DFT results

DFT (r2SCAN) run on MgAg5Zn (P4/mmm) finished: shear modulus = 20.0 GPa, Young's modulus = 55.6 GPa, Poisson ratio = 0.39, density = 8.34 g/cm³, hydrostatic bulk modulus = 84.7 GPa, universal anisotropy index = 1.1
hybrid DFT (HSE06) run on baddeleyite-type hafnium dioxide, barium-tantalum pair (Ba_Hf–Ta_Hf) (remark: the host may rearrange around Ba_Hf–Ta_Hf(+1)) finished: transition level above valence band (+1/-1) = 1.38 eV, transition level below conduction band (+1/-1) = 4.30 eV
r2SCAN+rVV10 with HSE06 band edges run on zirconium(IV) sulfide (#166), sulfur vacancy (V_S), Wyckoff position 6c at (0, 0, 0.21) (remark: further charges may be stable) finished: transition level above valence band (+2/+1) = 1.50 eV, transition level below conduction band (+2/+1) = 0.13 eV
r2SCAN+rVV10 run on K₂CdSbS₄H (#2), (001)-oriented surface, outermost layer K, subsurface Sb, from the bulk band edges finished: surface ionization energy = 4.72 eV
DFT (r2SCAN) run on SnKCsF₆ (#149) finished: electron density of states mass = 0.70 m_e, effective density of conduction states at 300 K = 1.5e+19 per cm³, distance to the next conduction band = 3.00 eV, hole mass = 34 m_e, hole density of states mass = 17 m_e, effective density of valence states at 300 K = 1.7e+21 per cm³
r2SCAN with HSE06 band edges run on low-barium disilicate, chlorine-for-oxygen substitution (Cl_O), 8d site (0.09, 0.04, 0.76), growth conditions most favorable to the defect finished: formation energy with Fermi level at valence band top (charge +1) = -2.12 eV, formation energy with Fermi level at valence band top (charge 0) = 3.30 eV, formation energy with Fermi level at valence band top (charge -1) = 7.61 eV
DFT (r2SCAN) run on Sn₂Ir₂La (#11) (remark: metallic, and in good metals electrons carry most of the heat) finished: bulk over shear modulus = 5.01, longitudinal sound speed = 3.75 km/s, transverse sound speed = 1.49 km/s, mean sound speed = 1.69 km/s, Debye temperature = 178 K, minimum lattice thermal conductivity = 0.47 W/(m K)
rMS-RPBEl run on ZnAgPt₂ (#25) finished: formation energy = -0.18 eV per atom
DFT (r2SCAN) run on HfIn₂O₅ (#62), (101)-oriented surface finished: surface energy = 0.99 J/m²
r2SCAN+rVV10 run on K₃OI(100) covered by antimony telluride (0001) finished: work of separation = 0.61 J/m², shortest distance across = 2.06 Å, interface dipole = 2.20 eV
MS2 run on Heusler VRu₂Si (remark: in its own antiferromagnetic order) finished: magnetic moment = 0.00 μB per atom
r2SCAN+U run on Cs2NiPd3F12 (C2/m) finished: computed least direct gap = 0.78 eV